Computed values

Cs2Mo5O16 (C2/c)
functional: HSE06
calculated smallest direct band-gap energy E_g,dir: 4.40 eV
calculated SOC-corrected band gap: 4.39 eV

LaWN3 (C2/m)
functional: r2SCAN
hole conductivity effective mass (directional harmonic mean): 0.695 m₀

Cu2HfS3 (P21/m)
functional: r²SCAN shifted to the HSE06 gap
calculated E_onset − E_g: 0.24 eV
energy at which direct absorption first reaches 10 per micrometre: 2.61 eV
α_direct at λ = 589 nm: 4.7 per μm
maximum theoretical PV efficiency for a 0.5-micrometer-thick absorber (direct absorption only): 25.2 %

rhombohedral ScIn2AlO6 (#146)
functional: r2SCAN
constant-volume specific heat (Cv, 298 K): 0.473 J/(g K)

cubic Y2CuTe4 (#227)
functional: r²SCAN+rVV10
elastic constant C11: 68.7 GPa
elastic constant C12: 42.0 GPa
elastic constant C44: 15.6 GPa

Ti0.9Zr0.1S3 (#11), random solid solution
functional: HSE06
calculated SOC-corrected band gap: 1.17 eV
calculated smallest direct band-gap energy E_g,dir: 1.19 eV
calculated band-gap bowing: 0.13 eV

tetragonal Y3MgIn2 (#123)
functional: r2SCAN
ratio of absorption cross-section to particle volume for a small sphere suspended in water at wavelengths of 400 to 700 nm: 16 μm²/μm³
ratio of absorption cross-section to particle volume for a small sphere suspended in water at wavelengths of 700 to 1350 nm: 3.4 μm²/μm³

rhombohedral Hg2Zn3Se4Te (#160), -1% equibiaxial strain in (0001)
functional: PBEsol
lowest ω_opt(Γ) (< 0 if imaginary): 18.71 cm⁻¹

a-La20Al20O60, Ag_{i}, site average
functional: HSE06
remark: this method missed its lab check; a learned potential made the glass; often inside a band
vertical (Franck–Condon) +2 → +3 transition level above the VBM: -0.54 eV
vertical (Franck–Condon) +2 → +3 transition level below the CBM: 5.82 eV

NaLaGa4S8 (Fddd), Si on Ga's site, site 32h at 0.12 0.26 0.75, in the growth that favours it most
functional: r²SCAN with HSE06 band edges
remark: further charges may be stable
midgap formation energy: 0.00 eV

orthorhombic HfCu3 (#59)
functional: r2SCAN
elastic shear modulus: 44.6 GPa
E: 122 GPa
Poisson's ratio: 0.37
mass per unit volume: 11 g/cm3
modulus of hydrostatic compression: 155 GPa
universal elastic anisotropy (A_U): 0.57

tetragonal Sr2MgAg7 (#115)
functional: r2SCAN
mean Bader effective charge Q_B of Sr: 1.41 e
mean Bader effective charge Q_B of Mg: 1.43 e
mean Bader effective charge Q_B of Ag: -0.61 e